C7H9LiO9S [P-1] by r2SCAN+rVV10 -> S NQCC (absolute value) 2.04 MHz, highest NQR transition frequency for S 1.03 MHz
Nb5VRu2 [I4/mmm] by r²SCAN -> Ru NQCC (absolute value) 82.9 MHz, highest NQR transition frequency for Ru 24.2 MHz
LiBaBiSe3 [P21/m] by r2SCAN+rVV10 -> Ba NQCC (absolute value) 24.5 MHz, highest NQR transition frequency for Ba 13.9 MHz, zz component of the Bi electric-field-gradient tensor in its principal axis system -11.2 ×10²¹ V/m², Bi quadrupolar asymmetry parameter η$_Q$ 0.25, Bi NQCC (absolute value) 115 MHz, highest NQR transition frequency for Bi 19.0 MHz
Hf$_2$Co$_3$Ga [P6$_3$/mmc, No. 194] by r²SCAN -> Co NQCC (absolute value) 31.9 MHz, highest NQR transition frequency for Co 6.35 MHz, zz component of the Ga electric-field-gradient tensor in its principal axis system -0.88 ×10²¹ V/m², Ga quadrupolar asymmetry parameter η$_Q$ 0.00, Ga NQCC (absolute value) 3.63 MHz, highest NQR transition frequency for Ga 1.81 MHz